Within DFT (r2SCAN), Mg5Pd6As in Cmmm, No. 65 is found to have a principal EFG component Vzz at the As site of 1.62 ×10²¹ V/m², an EFG asymmetry (As) of 0.38, a magnitude of the As quadrupole coupling constant of 12.2 MHz and a max. NQR freq. (As) of 6.22 MHz.
Within DFT (r2SCAN), Sr4Nb2O9 in P63/m is found to have a principal EFG component Vzz at the Nb site of 8.34 ×10²¹ V/m², an EFG asymmetry (Nb) of 0.00, a magnitude of the Nb quadrupole coupling constant of 64.6 MHz and a max. NQR freq. (Nb) of 10.8 MHz.
Ba5SnBi2 in Pnma, No. 62 was studied in r2SCAN+rVV10, where its principal EFG component Vzz at the Sn site equals 8.34 ×10²¹ V/m², its EFG asymmetry (Sn) equals 0.89, its principal EFG component Vzz at the Bi site equals 11.3 ×10²¹ V/m², its EFG asymmetry (Bi) equals 0.99, its magnitude of the Bi quadrupole coupling constant equals 115 MHz and its max. NQR freq. (Bi) equals 17.5 MHz.
Ca2CoRhSn4 in Amm2, No. 38 was studied in DFT (r2SCAN), where its principal EFG component Vzz at the Co site equals -3.32 ×10²¹ V/m², its EFG asymmetry (Co) equals 0.83, its magnitude of the Co quadrupole coupling constant equals 33.7 MHz, its max. NQR freq. (Co) equals 6.69 MHz, its principal EFG component Vzz at the Rh site equals 3.55 ×10²¹ V/m² and its EFG asymmetry (Rh) equals 0.90.
NaSr3CoO6 in R-3c, No. 167 was studied in r2SCAN+U, where its principal EFG component Vzz at the O site equals 12.3 ×10²¹ V/m², its EFG asymmetry (O) equals 0.22, its magnitude of the O quadrupole coupling constant equals 7.63 MHz and its max. NQR freq. (O) equals 2.27 MHz.
Within DFT (r2SCAN), ZnSc4Se3 in Cmmm, No. 65 is found to have a principal EFG component Vzz at the Zn site of 4.88 ×10²¹ V/m², an EFG asymmetry (Zn) of 0.09, a magnitude of the Zn quadrupole coupling constant of 14.4 MHz and a max. NQR freq. (Zn) of 4.31 MHz.
PbMnCl6 in C2/c, No. 15 was studied in r2SCAN+U+rVV10, where its principal EFG component Vzz at the Pb site equals 13.7 ×10²¹ V/m², its EFG asymmetry (Pb) equals 0.01, its principal EFG component Vzz at the Mn site equals 0.38 ×10²¹ V/m², its EFG asymmetry (Mn) equals 0.78, its magnitude of the Mn quadrupole coupling constant equals 3.07 MHz and its max. NQR freq. (Mn) equals 0.842 MHz.
RhAu2In2Bi2 in C2/m, No. 12 was studied in DFT (r2SCAN), where its principal EFG component Vzz at the Rh site equals -4.42 ×10²¹ V/m², its EFG asymmetry (Rh) equals 0.99, its principal EFG component Vzz at the In site equals 15.9 ×10²¹ V/m², its EFG asymmetry (In) equals 0.64, its magnitude of the In quadrupole coupling constant equals 297 MHz and its max. NQR freq. (In) equals 47.8 MHz.
Within r2SCAN+rVV10, Sr2MgSe3 in Pnma, No. 62 is found to have a principal EFG component Vzz at the Mg site of 0.24 ×10²¹ V/m², an EFG asymmetry (Mg) of 0.78, a magnitude of the Mg quadrupole coupling constant of 1.16 MHz and a max. NQR freq. (Mg) of 0.317 MHz.
Within r2SCAN+rVV10, ScIBr3 in P-1, No. 2 is found to have a principal EFG component Vzz at the Sc site of -0.25 ×10²¹ V/m², an EFG asymmetry (Sc) of 0.13, a magnitude of the Sc quadrupole coupling constant of 1.34 MHz, a max. NQR freq. (Sc) of 0.286 MHz, a principal EFG component Vzz at the I site of 144 ×10²¹ V/m² and an EFG asymmetry (I) of 0.05.
Within DFT (r2SCAN), Y3Mn2N6 in I4/mmm, No. 139 is found to have a principal EFG component Vzz at the Mn site of 6.48 ×10²¹ V/m², an EFG asymmetry (Mn) of 0.00, a magnitude of the Mn quadrupole coupling constant of 51.7 MHz and a max. NQR freq. (Mn) of 15.5 MHz.
CePd2Si in Pnma, No. 62 was studied in DFT (r2SCAN), where its principal EFG component Vzz at the Pd site equals 8.86 ×10²¹ V/m², its EFG asymmetry (Pd) equals 0.94, its magnitude of the Pd quadrupole coupling constant equals 141 MHz, its max. NQR freq. (Pd) equals 37.7 MHz, its principal EFG component Vzz at the Si site equals -1.84 ×10²¹ V/m² and its EFG asymmetry (Si) equals 0.96.
Within r2SCAN+rVV10, Cd2SbBr in I-42d is found to have a principal EFG component Vzz at the Br site of 3.91 ×10²¹ V/m², an EFG asymmetry (Br) of 0.00, a magnitude of the Br quadrupole coupling constant of 29.2 MHz and a max. NQR freq. (Br) of 14.6 MHz.
RbNaCuBr4 in P-1, No. 2 was studied in r2SCAN+U+rVV10, where its principal EFG component Vzz at the Rb site equals 1.68 ×10²¹ V/m², its EFG asymmetry (Rb) equals 0.54, its magnitude of the Rb quadrupole coupling constant equals 5.41 MHz, its max. NQR freq. (Rb) equals 2.84 MHz, its principal EFG component Vzz at the Na site equals -0.39 ×10²¹ V/m² and its EFG asymmetry (Na) equals 0.84.
Sc6CO2N2 in C2/m was studied in DFT (r2SCAN), where its principal EFG component Vzz at the N site equals 0.84 ×10²¹ V/m², its EFG asymmetry (N) equals 0.22, its magnitude of the N quadrupole coupling constant equals 0.414 MHz and its max. NQR freq. (N) equals 0.334 MHz.
Rb2PbNpS4 in P2/m, No. 10 was studied in r2SCAN+rVV10, where its principal EFG component Vzz at the Pb site equals 3.61 ×10²¹ V/m² and its EFG asymmetry (Pb) equals 0.13.
HgZnTe2 in Pmn21, No. 31 was studied in r2SCAN+rVV10, where its principal EFG component Vzz at the Zn site equals -0.61 ×10²¹ V/m², its EFG asymmetry (Zn) equals 0.75, its magnitude of the Zn quadrupole coupling constant equals 1.81 MHz and its max. NQR freq. (Zn) equals 0.498 MHz.
Within DFT (r2SCAN), YAu2InGa in P4/nmm is found to have a principal EFG component Vzz at the Y site of 3.10 ×10²¹ V/m², an EFG asymmetry (Y) of 0.00, a principal EFG component Vzz at the In site of -2.98 ×10²¹ V/m², an EFG asymmetry (In) of 0.00, a magnitude of the In quadrupole coupling constant of 55.6 MHz and a max. NQR freq. (In) of 9.26 MHz.
SrLaMgNbO6 in I-4, No. 82 was studied in DFT (r2SCAN), where its principal EFG component Vzz at the Nb site equals -0.55 ×10²¹ V/m², its EFG asymmetry (Nb) equals 0.00, its magnitude of the Nb quadrupole coupling constant equals 4.28 MHz and its max. NQR freq. (Nb) equals 0.714 MHz.
Ag3Sn5P6 in I-43m was studied in DFT (r2SCAN), where its principal EFG component Vzz at the Ag site equals 8.56 ×10²¹ V/m², its EFG asymmetry (Ag) equals 0.50, its principal EFG component Vzz at the P site equals -3.29 ×10²¹ V/m² and its EFG asymmetry (P) equals 0.91.
Within DFT (r2SCAN), KSbO3-type Bi3Ru3O11 is found to have a principal EFG component Vzz at the Ru site of 11.6 ×10²¹ V/m², an EFG asymmetry (Ru) of 0.44, a magnitude of the Ru quadrupole coupling constant of 129 MHz and a max. NQR freq. (Ru) of 37.3 MHz.
Y4CN in Imma, No. 74 was studied in DFT (r2SCAN), where its principal EFG component Vzz at the C site equals -0.53 ×10²¹ V/m², its EFG asymmetry (C) equals 0.09, its principal EFG component Vzz at the N site equals -0.66 ×10²¹ V/m², its EFG asymmetry (N) equals 0.13, its magnitude of the N quadrupole coupling constant equals 0.324 MHz and its max. NQR freq. (N) equals 0.254 MHz.
TlMgGaF6 in Imma was studied in DFT (r2SCAN), where its principal EFG component Vzz at the Ga site equals 4.37 ×10²¹ V/m², its EFG asymmetry (Ga) equals 0.21, its magnitude of the Ga quadrupole coupling constant equals 18.1 MHz and its max. NQR freq. (Ga) equals 9.10 MHz.
Within DFT (r2SCAN), Mo5Sb4 in I4/m, No. 87 is found to have a principal EFG component Vzz at the Sb site of -19.3 ×10²¹ V/m², an EFG asymmetry (Sb) of 0.35, a magnitude of the Sb quadrupole coupling constant of 254 MHz and a max. NQR freq. (Sb) of 74.4 MHz.